crystal	symmetry	functional	remark	result
InSeF	C2/m	r2SCAN + spin-orbit coupling	-	relaxation-time-normalized electrical conductivity of the undoped crystal along its most conductive axis at 900 K 0.0017 ×10¹⁸ per Ω m s; second-largest eigenvalue of the σ/τ tensor at zero doping and 900 K 0.0012 ×10¹⁸ per Ω m s; relaxation-time-normalized conductivity at 900 K (undoped, third-highest principal value) 0.0010 ×10¹⁸ per Ω m s
trigonal Hf₂SSe₃	P3̄m1	r2SCAN + spin-orbit coupling	The undoped crystal's own electrons and holes change the coefficient by 10 μV/K or more up to 10¹⁹ per cm³ at 900 K, and the second set's often at heavier doping and lower temperature too. Those values hang on the gap, and on giving electrons and holes the same relaxation time. r2SCAN usually makes a gap too narrow. HSE06 gives these bands a gap of 1.05 eV	600 K conductivity-to-relaxation-time ratio (undoped) 0.0079 ×10¹⁸ per Ω m s; 900 K conductivity-to-relaxation-time ratio (undoped) 0.16 ×10¹⁸ per Ω m s
tetragonal Bi₂Hf₂Ni₄Sb₂Zr	I4̄2m	r2SCAN + spin-orbit coupling	The undoped crystal's own electrons and holes change the coefficient by 10 μV/K or more up to 10¹⁸ per cm³ at 600 K and up to 10¹⁹ at 900 K, and the second set's often at heavier doping and lower temperature too. Those values, of which some even have their sign reversed, hang on the gap, and on giving electrons and holes the same relaxation time. HSE06 gives these bands a gap of 0.61 eV	300 K conductivity-to-relaxation-time ratio (undoped) 4e-05 ×10¹⁸ per Ω m s; 600 K conductivity-to-relaxation-time ratio (undoped) 0.032 ×10¹⁸ per Ω m s; 900 K conductivity-to-relaxation-time ratio (undoped) 0.39 ×10¹⁸ per Ω m s
stephanite (Ag₅S₄Sb)	-	r2SCAN + spin-orbit coupling	The undoped crystal's own electrons and holes change the coefficient by 10 μV/K or more up to 10¹⁸ per cm³ at 900 K, and the second set's often at heavier doping and lower temperature too. Those values hang on the gap, and on giving electrons and holes the same relaxation time. r2SCAN usually makes a gap too narrow. HSE06 gives these bands a gap of 1.54 eV	600 K conductivity-to-relaxation-time ratio (undoped) 0.00040 ×10¹⁸ per Ω m s; 900 K conductivity-to-relaxation-time ratio (undoped) 0.018 ×10¹⁸ per Ω m s